| Formula | Space group | Functional | Bulk modulus B0 [GPa] |
|---|---|---|---|
| HfPd2Au4 | C2/m | r2SCAN meta-GGA | 166 |
| LaSc2NC2 | P-3m1 | DFT (PBEsol) | 139 |